Formula; Symmetry; Functional; Result
niobium carbide (Nb₃C₂); P4/mbm; r²SCAN; "unit cell volume (Z = 2) 121.3 Å³; volume per atom 12.13 Å³"
lanthanum yttrium ruthenium boride (LaYRu₆B₄); P6/mmm; PBEsol; "unit cell volume 157.1 Å³; number of formula units Z 1"
lanthanum scandium aluminum oxide (La₂ScAlO₆); Fm3̄m; PBE; "unit cell volume 488.1 Å³; number of atoms in the cell 40"
WMoSe₂S₂; P3m1; r2SCAN+rVV10; "unit cell volume 231.8 Å³; number of formula units Z 2"
alpha-diplatinum silicide; -; r²SCAN; "conventional cell volume 92.58 Å³; number of formula units Z 2"
Pd3Ag3Sn2; Pmm2; MACE-MPA-0 (machine-learned potential); volume of the unit cell (Z = 1) 142.4 Å³
WC-type NbN; P-6m2; PBE; unit cell volume (Z = 1) 21.87 Å³
ScAg₄ intermetallic; I4/m; r2SCAN+rVV10; "volume of the conventional unit cell (Z = 2) 174.4 Å³; volume per atom 17.44 Å³"
In3Ga5Te2Se2S4; P3m1; PET-OMAD-S+D3(BJ) (machine-learned potential); "conventional cell volume 386.6 Å³; number of atoms in the cell 16; volume per atom 24.16 Å³"
LiHfIrSn intermetallic; F4̄3m; PBE; cell volume V (16 atoms) 270.1 Å³
mercury cadmium beryllium telluride (HgCd₂BeTe₄); P3; r2SCAN+rVV10; cell volume (Z = 8) 2012 Å³
BaMgAsH; P4/nmm; HSE06; unit cell volume (Z = 2) 185.0 Å³
fluorite-type PtGa₂; -; PBEsol; "unit cell volume (Z = 4) 207.5 Å³; volume per atom 17.29 Å³"
cobalt ruthenium silicide (Co₃Ru₂Si₅); C2/m; r²SCAN; unit cell volume (20 atoms) 230.3 Å³
Ruddlesden–Popper Sr3Ti2O7; I4/mmm; r²SCAN; "unit-cell volume 309.6 Å³; number of formula units Z 2"
Sb2TeSe2; R-3m; r2SCAN+rVV10; "cell volume (hexagonal axes) 435.6 Å³; number of formula units Z 3"
scandium niobium aluminum carbide (Sc₂NbAlC); P4/mmm; r²SCAN; "unit cell volume (5 atoms) 85.49 Å³; volume per atom 17.10 Å³"
Hf₄C₃N; Pm3̄m; LDA; "volume of the conventional unit cell 94.25 Å³; number of atoms in the cell 8"
tungsten carbide (W₂C₃); P6₃/mmc; rVV10; cell volume V (Z = 2) 99.56 Å³
SiO2; P6222; PBEsol; "volume of the unit cell 125.1 Å³; number of formula units Z 3; volume per atom 13.90 Å³"
Sr₄BiAsO; I4mm; r2SCAN+rVV10; unit-cell volume (14 atoms) 412.6 Å³
Cd₃Ga₃As₃SeS₂; Cm; SevenNet-0 (machine-learned potential); "unit cell volume 610.0 Å³; number of atoms in the cell 24"
NbCoCuAl intermetallic; P4mm; MACE-MPA-0 (machine-learned potential); conventional cell volume (4 atoms) 53.64 Å³
NbMoSe₃Te; P3m1; LDA; conventional cell volume (6 atoms) 128.4 Å³